DFT results

Compound	Symmetry	Functional	Result
C$_8$H$_{18}$N$_2$S	P$\bar{1}$, no. 2	r²SCAN+rVV10	average net Bader charge per C atom 0.08 e; average net Bader charge per H atom 0.01 e; average net Bader charge per N atom -1.40 e; average net Bader charge per S atom 1.90 e
SrAu2Sb	Cmcm	DFT (r2SCAN)	average net Bader charge per Sr atom 1.43 e; average net Bader charge per Au atom -0.68 e; average net Bader charge per Sb atom -0.07 e
BaLi$_2$SiO$_4$	P6$_3$cm, no. 185	DFT (r2SCAN)	average net Bader charge per Li atom 0.89 e; average net Bader charge per Ba atom 1.62 e; average net Bader charge per Si atom 3.29 e; average net Bader charge per O atom -1.67 e
C$_2$H$_6$AlF$_4$N$_5$	Fdd2, no. 43	r²SCAN+rVV10	average net Bader charge per Al atom 2.64 e; average net Bader charge per C atom 1.73 e; average net Bader charge per N atom -1.14 e; average net Bader charge per H atom 0.52 e; average net Bader charge per F atom -0.88 e